crystal, symmetry, functional, theoretical electronic band gap [eV]
Ti4PN3, P63/mmc, HSE06, 0.00